{"compound": "orthorhombic CrFe2Pd6", "space_group": "Fmmm, no. 69", "method": "DFT-r2SCAN", "total magnetic moment [μB/formula unit]": 4.49}
{"compound": "A-lanthana", "method": "DFT-r2SCAN", "net magnetic moment [μB/formula unit]": 0.00}
{"compound": "tetragonal CuFePtNi3", "space_group": "P4mm, no. 99", "method": "DFT-PBEsol", "remark": "another spin order may be lower", "magnetic moment [μB/formula unit]": 4.54}
{"compound": "cubic Ba2YVO6", "space_group": "Fm-3m, no. 225", "method": "DFT-r2SCAN", "net magnetisation [μB per formula unit]": 0.00}